First-principles data

r2SCAN+rVV10 predicts that CdSb$_2$ [I4$_1$22] has a conduction-band effective mass of 0.14 m₀.
HSE06+D3 gives ordered GaTe$_{0.5}$Se$_{0.5}$ [Pnma] (remark: doubtful: the k-mesh, or the interpolation on it, may be too coarse) a conduction-band effective mass of 0.25 m₀.
r2SCAN+rVV10 gives Ca3S2Cl2 [C2/m] a conduction-band effective mass of 0.64 m₀.
DFT-r2SCAN gives Mg$_2$ZnAs$_2$ [P3m1] a conduction-band effective mass of 0.23 m₀.